At the DFT (r2SCAN) level, ZnGaAlS₄ (I4̄, no. 82) (remark: signs depend on the cell's orientation) shows a bare electronic contribution to r63 of -1.74 pm/V, a bare electronic contribution to r41 of -1.71 pm/V, a bare electronic contribution to r51 of 0.22 pm/V and a bare electronic contribution to r13 of 0.22 pm/V. At the vdW-DF-cx level, InGa₂B₂Sb₅ (R3m, no. 160) (remark: doubtful: it includes the strain energy of another functional's geometry) shows an enthalpy of formation of 0.30 eV per atom. At the hybrid DFT (HSE06) level, CuAgBi (P6₃mc, no. 186) shows a frequency of the lowest Γ-point optical mode (negative values denote imaginary frequencies) of 37.10 1/cm. At the DFT (r2SCAN) level, BaSrPd₂P₂ (P3̄m1, no. 164) shows a G-modulus of 34.1 GPa, a Young's modulus of 89.1 GPa, a Poisson's ratio σ of 0.31, a density ρ of 5.96 g/cc, a bulk modulus B of 74.7 GPa and an AU of 0.28. According to r2SCAN+rVV10, K6CrP4 (P63mc) has a total magnetic moment per atom of 0.00 μ_B/atom. At the DFT (r2SCAN) level, CuAg₃Zn₄ (P4/mmm, no. 123) shows a bulk modulus of 113 GPa. According to r2SCAN+rVV10, Y₂InS (R3̄m, no. 166) has a ħω_p (intraband, unscreened) of 3.77 eV, a lowest unscreened intraband plasma energy over electric-field directions of 3.26 eV, a lowest plasmon energy of 13.10 eV, a negative of the ratio of the real to the imaginary part of the permittivity at 633 nm of 0.21, a solar absorptance αs (opaque) of 46 % and a T_vis of a 10 nm film of 31 %. At the hybrid DFT (HSE06) level, HfSeH₂ (R3m, no. 160) shows a volume per atom of 11.8 Å³/atom. At the DFT (r2SCAN) level, HfNiPtZn (I-4m2) (remark: metallic, and in good metals electrons carry most of the heat) shows a Pugh ratio (K/G) of 3.47, a longitudinal wave speed cL of 4.27 km s⁻¹, a sound velocity vT (shear mode) of 1.95 km s⁻¹, a Debye-averaged speed of sound of 2.20 km s⁻¹, a TD of 266 K and a κ_min of 0.75 W/(m·K). According to r2SCAN+U+rVV10, PbMnVCl₆ (P3̄1c, no. 163) has a minimum V–Cl interatomic distance of 2.49 Å, a minimum Mn–Cl interatomic distance of 2.53 Å and a minimum Pb–Cl interatomic distance of 2.89 Å. At the hybrid DFT (HSE06) level, Ra₄CaU₃O₁₂ (C2/m, no. 12) shows a calculated bandgap of 2.05 eV. According to DFT (r2SCAN), a (111)-oriented Zr₂GaSi₃ surface (Pmma, no. 51) has a surface energy σ of 1.42 J/m^2.